| formula | symmetry | method | cell volume V (Z = 4) [Å³] |
|---|---|---|---|
| tetragonal Mn3Fe2Ni | I4/mmm | DFT (PBEsol) | 264.5 |